First-principles data

Compound; Symmetry; Functional; Result
ordered Hg0.2Zn0.8S; #160; r²SCAN+rVV10; "smallest principal value of the conduction-band effective mass tensor 0.19 mₑ; maximum directional electron effective mass 0.20 mₑ; energy separation to the next conduction band at the CBM 1.56 eV; minimum energy separation to the next conduction band for states near the CBM 1.29 eV; abs(Ec↑ − Ec↓) 0.00 eV; effective hole mass mh* along the direction of smallest mass 0.88 mₑ"
MgBe2P2; #164; r²SCAN+rVV10; "smallest principal value of the conduction-band effective mass tensor 0.25 mₑ; maximum directional electron effective mass 0.38 mₑ; minimum energy separation to the next conduction band for states near the CBM 4.57 eV; abs(Ec↑ − Ec↓) 0.00 eV; effective hole mass mh* along the direction of smallest mass 0.51 mₑ; hole effective mass in the heaviest direction 1.33 mₑ"